DFT results

When amorphous Zr41Be23Ti14Cu12Ni10 is calculated with r²SCAN (remark: a learned potential made the glass; this method failed its lab check), the total thermal conductivity at 300 K is 4.65 W/(m K), the electronic thermal conductivity at 300 K is 4.07 W/(m K) and the vibrational thermal conductivity at 300 K is 0.59 W/(m K). When glassy Ni₅₅Mo₄₅ (at.%) is calculated with r²SCAN (remark: a learned potential made the glass; this method failed its lab check), the total thermal conductivity at 300 K is 7.08 W/(m K), the electronic thermal conductivity at 300 K is 6.23 W/(m K) and the vibrational thermal conductivity at 300 K is 0.85 W/(m K). We ran r²SCAN on W₅₅Mo₄₀N₅ glass (at.%) (remark: a learned potential made the glass; some cells are partly ordered; this method failed its lab check) and found that its total thermal conductivity at 300 K is 6.21 W/(m K), its electronic thermal conductivity at 300 K is 5.60 W/(m K) and its vibrational thermal conductivity at 300 K is 0.60 W/(m K). We ran r²SCAN on amorphous Ti60Ta20Zr20 (remark: a learned potential made the glass; some cells are partly ordered; this method failed its lab check) and found that its total thermal conductivity at 300 K is 5.18 W/(m K), its electronic thermal conductivity at 300 K is 4.60 W/(m K) and its vibrational thermal conductivity at 300 K is 0.58 W/(m K).